{"compound": "HfAgCsTe3", "space_group": "P21/m", "system": "point defect V(Ag)", "method": "r²SCAN+rVV10 with HSE06 band edges", "acceptor ionization energy (0/-) [eV]": 0.03, "(0/-) CTL below the CBM [eV]": 0.74}
{"compound": "CrMnK3O8", "space_group": "R3m", "system": "point defect H(i)", "method": "r²SCAN with HSE06 band edges", "remark": "further charges may be stable; Its formation energy is below zero at every Fermi level, so either the crystal takes up this defect in bulk, or a competing phase that would limit it isn't listed", "(+/0) CTL above the VBM [eV]": 0.78, "donor ionization energy (+/0) [eV]": 1.27}
{"compound": "InGa3O6", "space_group": "P-1", "system": "Cl on O's site, site 2i at 0.24 0.32 0.4", "method": "r²SCAN with HSE06 band edges", "remark": "further charges may be stable", "(+/0) CTL above the VBM [eV]": 3.73, "donor ionization energy (+/0) [eV]": 0.03}
{"compound": "AlInSb2", "space_group": "I-42d", "system": "point defect C(Sb)", "method": "r²SCAN+rVV10 with HSE06 band edges", "acceptor ionization energy (0/-) [eV]": 0.03, "(0/-) CTL below the CBM [eV]": 1.30}
{"compound": "SrLi4P2", "space_group": "R-3m", "system": "point defect V(P)", "method": "DD-RSH-CAM", "remark": "further charges may be stable", "(2+/+) CTL above the VBM [eV]": 0.61, "(2+/+) CTL below the CBM [eV]": 1.33, "(+/0) CTL above the VBM [eV]": 1.91, "donor ionization energy (+/0) [eV]": 0.03}
{"compound": "Mg4CdS5", "space_group": "I-4m2", "system": "interstitial H", "method": "r²SCAN with HSE06 band edges", "(+/-) CTL above the VBM [eV]": 2.26, "(+/-) CTL below the CBM [eV]": 1.48}
{"compound": "Ga2MgO4", "space_group": "P4122", "system": "point defect Li(Mg)", "method": "HSE06", "(+/0) CTL above the VBM [eV]": 0.90, "donor ionization energy (+/0) [eV]": 3.86, "acceptor ionization energy (0/-) [eV]": 0.96, "(0/-) CTL below the CBM [eV]": 3.79}
{"compound": "HfZrO4", "space_group": "Pc", "system": "La on Hf's site next to Mg on Hf's site, an ordered alloy", "method": "HSE06", "acceptor ionization energy (0/-) [eV]": 0.92, "(0/-) CTL below the CBM [eV]": 4.67, "(-/3-) CTL above the VBM [eV]": 1.71, "(-/3-) CTL below the CBM [eV]": 3.87}
{"compound": "Zn4MgS5", "space_group": "P3m1", "system": "point defect H(i)", "method": "HSE06", "(+/-) CTL above the VBM [eV]": 1.86, "(+/-) CTL below the CBM [eV]": 1.59}
{"compound": "alpha-Si3N4", "system": "point defect Ba(Si), site 6c at 0.08 0.51 0", "method": "r²SCAN with HSE06 band edges", "remark": "further charges may be stable", "(-/2-) CTL above the VBM [eV]": 3.20, "(-/2-) CTL below the CBM [eV]": 2.94}
{"compound": "LiNbO3-type SnMgO3", "system": "vanadium dopant on a Sn site", "method": "r²SCAN with HSE06 band edges", "(+/0) CTL above the VBM [eV]": 2.88, "donor ionization energy (+/0) [eV]": 1.26, "acceptor ionization energy (0/-) [eV]": 3.71}
{"compound": "Sr3Ge2B6O16", "space_group": "P-1", "system": "Li on Sr's site, site 1a at 0 0 0", "method": "r²SCAN with HSE06 band edges", "remark": "further charges may be stable", "acceptor ionization energy (0/-) [eV]": 1.94, "(0/-) CTL below the CBM [eV]": 4.67}